## IrPtMnO6 (#163)
r²SCAN+U results
Js: 0.23 T
spin polarisation at the Fermi level: 100 %

## Ni2RuRh3 (Fddd)
DFT (r2SCAN) results
Js: 0.37 T
spin polarisation at the Fermi level: 8 %

## Fe3Ta5 (#193)
DFT (r2SCAN) results
Js: 0.003 T
spin polarisation at the Fermi level: 6 %

## ZnIrRhFe (#216)
DFT (r2SCAN) results
Js: 0.94 T
spin polarisation at the Fermi level: 45 %